{"compound": "BaMn2N3", "space_group": "Cmcm", "method": "PBEsol+DMFT", "electronic specific heat coefficient [mJ/(mol K²)]": 13.272}
{"compound": "CdSr2RhO5", "space_group": "Immm", "method": "PBEsol+DMFT", "electronic specific heat coefficient [mJ/(mol K²)]": 6.399}